{"formula": "AgCu₃Cr₄O₁₂", "sg": "Im3̄, cubic", "xc": "r2SCAN+U", "normalized volume derivative of the magnetic moment, (V/M)(dM/dV)": 0.82, "bulk modulus −V(∂P/∂V) [GPa]": 225}
{"formula": "AgNbO(SeO₃)₂", "sg": "Cmcm, orthorhombic", "case": "holes", "xc": "r2SCAN + spin-orbit coupling", "remark": "The holes are so heavy that they may hop rather than move in bands, which the calculation assumes", "(S²σ/τ)_max at T = 300 K [×10¹⁰ W/(m K² s)]": 7.1, "(S²σ/τ)_max at T = 600 K [×10¹⁰ W/(m K² s)]": 6.9, "(S²σ/τ)_max at T = 900 K [×10¹⁰ W/(m K² s)]": 5.5}
{"formula": "Ba2AgAu4Sb3", "sg": "C222", "case": "Pt substituting for Au (site 3 of 3), 1 in 12", "xc": "DFT (r2SCAN)", "cell parameter a [Å]": 6.839, "unit-cell parameter b [Å]": 6.820, "unit-cell parameter c [Å]": 11.07, "mean dopant–neighbour distance over the 5 closest atoms [Å]": 2.686, "lattice volume change on a per-atom basis [%]": -0.834}
{"formula": "CsNbTeO6", "sg": "P312", "xc": "DFT (r2SCAN)", "wavenumber of the lowest-lying optical phonon at the Brillouin zone centre (negative if imaginary) [cm⁻¹]": 51.29, "orientationally averaged electronic relative permittivity εr,∞": 3.271, "long-wavelength refractive index n∞ averaged over polarisation directions": 1.808, "birefringence (ne − no)": -0.331}
{"formula": "InSbS₃", "sg": "Pnma, orthorhombic", "case": "antisite sulfur on the antimony sublattice (S_Sb)", "xc": "hybrid DFT (HSE06)", "(-/+) transition level above the valence band [eV]": 0.96, "(-/+) transition level below the conduction band [eV]": 1.18}
{"formula": "amorphous Ge23Se47Te30", "xc": "r2SCAN with HSE06's shift", "remark": "a learned potential made the glass", "n at 1550 nm": 2.910}
{"formula": "Cu6In2N", "sg": "Fm-3m", "case": "on the lattice of Ni6In2N", "xc": "SOGGA", "calculated VBM–CBM gap [eV]": 0.00}
{"formula": "LaPdPtSb₂", "sg": "P4/nmm, tetragonal", "xc": "DFT (r2SCAN)", "C_abs/V of a small sphere in water (400–700 nm) [μm²/μm³]": 17, "C_abs/V of a small sphere in water (700–1350 nm) [μm²/μm³]": 7.6}
{"formula": "CrRh4Zn3", "sg": "P4/mmm", "xc": "DFT (r2SCAN)", "calculated VBM–CBM gap [eV]": 0.00}
{"formula": "CdZnTeSe", "sg": "I2₁2₁2₁, orthorhombic", "case": "at 300 K", "xc": "r2SCAN+rVV10", "grain-interior phonon thermal conductivity parallel to a at 100 nm grain size [W/(m·K)]": 2.4, "intragrain lattice thermal conductivity along b for a grain size of 100 nm [W/(m·K)]": 2.3, "lattice thermal conductivity along the c axis within a single 100 nm grain [W/(m·K)]": 1.8}
{"formula": "KGaPo₂(101) surface", "sg": "I4/mcm, tetragonal", "case": "11.0 Å film", "xc": "hybrid DFT (HSE06)", "calculated direct gap Eg,dir [eV]": 1.816}
{"formula": "CaIn2Sn2", "sg": "Cmcm", "xc": "DFT (r2SCAN)", "calculated VBM–CBM gap [eV]": 0.00}
{"formula": "PtCu₂", "sg": "P3̄m1, trigonal", "xc": "BLYP", "E_f [eV/atom]": -0.11}
{"formula": "Ca₄TiN₄", "sg": "P1̄, triclinic", "case": "titanium-site cobalt (Co_Ti)", "xc": "r2SCAN with HSE06 band edges", "(+/2+) double donor level above the valence band [eV]": 0.41, "(+/2+) double donor level below the conduction band [eV]": 2.08, "(0/+) donor level above the valence band [eV]": 1.07, "(0/+) donor level below the conduction band [eV]": 1.41, "(-/0) acceptor level above the valence band [eV]": 1.70, "(-/0) acceptor level below the conduction band [eV]": 0.78}
{"formula": "YIrO4", "sg": "P21/c", "case": "(100) surface, ending in O over Y, O and IrO, from the bulk band edges", "xc": "DFT (r2SCAN)", "valence band maximum below the vacuum level [eV]": 4.59}
{"formula": "K2Cu2SeS", "sg": "Amm2", "xc": "r2SCAN+rVV10", "avg. Bader charge (K) [e]": 0.81, "avg. Bader charge (Cu) [e]": 0.19, "avg. Bader charge (Se) [e]": -0.97, "avg. Bader charge (S) [e]": -1.04}